First-principles data

1. IrRhZnGa (space group F-43m), +3% equibiaxial strain in (110): r2SCAN electronic DOS in a window of about ±0.2 eV centered on the Fermi energy 0.251 states/eV per atom, average electron speed at the Fermi level 8.988 10⁵ m/s, strain-induced change in total energy 26.31 meV atom⁻¹, ⟨σ∥⟩ (tension positive) 9.677 GPa
2. Cs2Te (space group Fm-3m): G0W0 with spin-orbit coupling calculated band gap 3.3 eV [observed: Cs2Te (Pnma): band gap = 3.3 eV]
3. Si5S6 (space group C2/m), +1.6% uniaxial strain along [100], other dimensions held: AM05 electronic DOS in a window of about ±0.4 eV centered on the Fermi energy 0.304 states/eV per atom
4. Mg2HgZnS4 (space group R3m): PBEsol heat of formation -0.9 eV/atom
5. PbICl (space group Pnma): r²SCAN+rVV10 electron effective mass me* along the a direction 0.36 m_0, electron effective mass along b 0.38 m_0, electron mass parallel to the c-axis 0.65 m_0
6. LiNiO2 (space group P2_1/c): r²SCAN+U magnetic moment 0.0 μB/atom
7. ZrRhAl2 (space group P4/mmm): PBEsol min. optical phonon freq. at Γ (imag. as negative) 139.3 cm-1
8. Ag2GaBO4 (space group I-4), Sr incorporated on the Ag sublattice (SrAg), 2a site at (0, 0, 0): HSE06 (remark: further charges may be stable) (+/0) donor level below the conduction band 0.04 eV
9. GaN with an amorphous Ga0.7Zr0.3O1.41N0.16 overlayer: r²SCAN with hybrid band edges (remark: a learned potential made the glass) hole barrier height 0.609 eV
10. InRhO3 perovskite: r2SCAN average volume per atom 11 Å³ per atom
11. Ca4PbS5 (space group C2/m): r2SCAN heat of formation -2.1 eV/atom
12. Pd3Sn2Se2 (space group R-3m): r2SCAN ε2^inter(3 eV) 15, ε2^inter(5 eV) 6.9
13. Ca3LaGe2 (space group Pmc21): r2SCAN heat of formation -0.7 eV/atom
14. Sc3Ge2S (space group Immm): r2SCAN ε1 at 633 nm 3.2, imaginary relative permittivity (2nk) at 633 nm 11
15. Co3Mn3Nb2O16 (space group P1): r²SCAN+U E_above_hull 95 meV atom⁻¹, density 5.10 g/cm³
16. TiNiIrPt (space group Pmmm): r2SCAN ε1 at 633 nm 19, imaginary relative permittivity (2nk) at 633 nm 50